Computed values

formula	symmetry	case	method	remark	E_form [eV]
CuSrGe	P4/nmm	neutral point defect V_{Cu}, 24-atom cell, from the pure elements	r2SCAN+SOC	doubtful: it includes the strain energy of another functional's geometry	0.8